crystal & symmetry & functional & result \\
\hline
BaLa2NiO5 & Immm & r²SCAN+U & mean Bader charge (Ba) 1.57 e; mean Bader charge (La) 2.05 e; mean Bader charge (Ni) 1.24 e; mean Bader charge (O) -1.38 e \\
monoclinic Cs3LaPu2S6 & No. 12 & r²SCAN+rVV10 & mean Bader charge (Cs) 0.78 e; mean Bader charge (La) 1.92 e; mean Bader charge (Pu) 1.84 e; mean Bader charge (S) -1.32 e \\
tetragonal Sc5Ru3 & No. 123 & r²SCAN & mean Bader charge (Sc) 1.34 e; mean Bader charge (Ru) -2.24 e \\
hexagonal Ca3AuIn3Sn2 & No. 189 & r²SCAN & mean Bader charge (Ca) 1.38 e; mean Bader charge (Au) -1.38 e; mean Bader charge (In) -0.03 e; mean Bader charge (Sn) -1.34 e \\
triclinic NiV5(PO4)6 & No. 1 & r²SCAN+U & mean Bader charge (Ni) 1.47 e; mean Bader charge (V) 2.09 e; mean Bader charge (P) 3.90 e; mean Bader charge (O) -1.47 e \\
triclinic LaB2O4Cl & No. 2 & r²SCAN & mean Bader charge (La) 2.27 e; mean Bader charge (B) 2.43 e; mean Bader charge (O) -1.60 e; mean Bader charge (Cl) -0.75 e \\
CaCoGe2 & Cmcm & r²SCAN & mean Bader charge (Ca) 1.40 e; mean Bader charge (Co) -0.45 e; mean Bader charge (Ge) -0.47 e \\
monoclinic Cs3Rb2NaCl6 & No. 12 & r²SCAN+rVV10 & mean Bader charge (Cs) 0.85 e; mean Bader charge (Rb) 0.85 e; mean Bader charge (Na) 0.90 e; mean Bader charge (Cl) -0.86 e \\